Simulation summary

BaAu₂ intermetallic (P6/mmm, no. 191) / PET-MAD-S 1.6 (machine-learned potential) / volume of the conventional unit cell 84.72 Å³ / number of atoms in the cell 3
ordered InAs₀.₇₅Sb₀.₂₅ (R3m, no. 160) / DFT (LDA) / volume of the conventional unit cell (hexagonal axes) 699.1 Å³ / number of atoms in the cell 24
rock-salt PbTe (Fm3̄m, no. 225) / r²SCAN+rVV10 / volume of the conventional unit cell (Z = 4) 273.5 Å³
zirconium tantalum carbide Zr₇TaC₄ (P3m1, no. 156) / DFT-PBEsol / volume of the conventional unit cell 196.0 Å³ / number of formula units Z 1 / volume per atom 16.33 Å³
nickel tin telluride Ni₆SnTe₂ (I4̄m2, no. 119) / DFT-r2SCAN / volume of the conventional unit cell (18 atoms) 286.2 Å³ / volume per atom 15.90 Å³
Ag₂BeSiTe₄ (I4̄, no. 82) / DFT-HSE06 / volume of the conventional unit cell (16 atoms) 449.0 Å³
NiFeOS (R3m) / DFT-PBEsol (remark: doubtful) / volume of the conventional unit cell (hexagonal axes, 12 atoms) 130.0 Å³ / volume per atom 10.84 Å³
LuInO₂F₂ (Pc, no. 7) / DFT-PBEsol / volume of the conventional unit cell (12 atoms) 155.6 Å³
Ag3BiS3 (P-1) / r²SCAN+rVV10 / volume of the conventional unit cell 302.7 Å³ / number of formula units Z 2
Ca₃TeSeS (Imm2, no. 44) / r²SCAN+rVV10 / volume of the conventional unit cell (Z = 2) 322.1 Å³
D022 TaPd₃ / vdW-DF-cx / volume of the conventional unit cell 120.0 Å³ / number of formula units Z 2
MnPt₂Cd intermetallic (P4/mmm, no. 123) / DFT (LDA) / volume of the conventional unit cell 59.21 Å³ / number of formula units Z 1 / volume per atom 14.80 Å³
EuZrS₂F₂ (P4mm, no. 99) / SevenNet-0 (machine-learned potential) / volume of the conventional unit cell 96.55 Å³ / number of atoms in the cell 6
Cu2Cd2N (P4/mmm) / DFT-PBE / volume of the conventional unit cell (Z = 1) 81.40 Å³
KAcTe2 (R-3m) / r²SCAN+rVV10 / volume of the conventional unit cell (hexagonal axes) 488.8 Å³ / number of atoms in the cell 12
rock-salt ZrN (Fm-3m) / DFT-PBEsol / volume of the conventional unit cell 94.49 Å³ / number of formula units Z 4
WRu₂Li intermetallic (Fm3̄m, no. 225) / DFT (LDA) / volume of the conventional unit cell 208.7 Å³ / number of atoms in the cell 16 / volume per atom 13.04 Å³
Mn₃Si₂O(PO₄)₆ (R3̄, no. 148) / r²SCAN+U / volume of the conventional unit cell (hexagonal axes, Z = 3) 1388 Å³
ScPo (R3̄m, no. 166) / DFT-r2SCAN / volume of the conventional unit cell (hexagonal axes) 504.0 Å³ / number of atoms in the cell 18
TiGeSi (C2/c, no. 15) / SevenNet-l3i5 (machine-learned potential) / volume of the conventional unit cell (Z = 4) 181.1 Å³ / volume per atom 15.09 Å³
Li₄GaBSb₂ (R3̄m, no. 166) / DFT-PBE / volume of the conventional unit cell (hexagonal axes) 829.5 Å³ / number of formula units Z 6 / volume per atom 17.28 Å³
Cs₃TeF (Pm3̄m, no. 221) / PET-OMAD-S+D3(BJ) (machine-learned potential) / volume of the conventional unit cell (5 atoms) 179.8 Å³
cesium ruthenium mercury arsenide CsRuHgAs (Pmmn, no. 59) / DFT-r2SCAN / volume of the conventional unit cell (8 atoms) 239.6 Å³
Na₄Li₂GeSbS₂ (I4/mmm, no. 139) / DFT-r2SCAN / volume of the conventional unit cell (20 atoms) 413.2 Å³
BN (Fmm2) / vdW-DF-cx / volume of the conventional unit cell (8 atoms) 71.12 Å³ / volume per atom 8.890 Å³
Bi4Ti3O12 (I4/mmm) / DFT-r2SCAN / volume of the conventional unit cell 475.8 Å³ / number of atoms in the cell 38
magnesium zinc oxide Mg₂ZnO₃ (Immm, no. 71) / rigid-ion Morse (force field) / volume of the conventional unit cell 112.4 Å³ / number of formula units Z 2
Ra₆IrAg intermetallic (R3, no. 146) / DFT-r2SCAN / volume of the conventional unit cell (hexagonal axes) 1392 Å³ / number of atoms in the cell 24
cadmium hafnium chloride CdHfCl₆ (P3̄1c, no. 163) / HSE06+D3 / volume of the conventional unit cell 419.2 Å³ / number of formula units Z 2
magnesium copper germanide Mg₂Cu₃Ge (P6₃/mmc, no. 194) / DFT-r2SCAN / volume of the conventional unit cell 173.8 Å³ / number of formula units Z 2 / volume per atom 14.48 Å³
mercury zinc phosphide HgZnP (F4̄3m, no. 216) / DFT-r2SCAN / volume of the conventional unit cell (Z = 4) 247.7 Å³
TiCo₆Ge₄Si₂ (P6̄m2, no. 187) / DFT-r2SCAN / volume of the conventional unit cell (Z = 1) 158.7 Å³